DFT results

Experimentally, Mg2SiO4 (forsterite, Pnma) has a thermal conductivity of 5.1 W/(m K) (average value). Boltzmann equation in the hybrid HSE06 predicts that Mg2SiO4 (dimagnesium silicate) [P-3m1] has a fraction of the lattice thermal conductivity due to wave-like tunneling at room temperature with the HSE06 hybrid functional of 5.93 %, a lattice thermal conductivity anisotropy ratio κ_max/κ_min at room temperature (BTE, HSE06) of 2.52, a lowest principal lattice thermal conductivity (LTC) at room temperature from an HSE06 phonon BTE calculation of 5.09 W m⁻¹ K⁻¹, an average frequency-normalised phonon broadening at room temperature at the HSE06 level of 1.6 % and an orientationally averaged κ_ph at room temperature from the BTE with HSE06 force constants of 7.67 W m⁻¹ K⁻¹.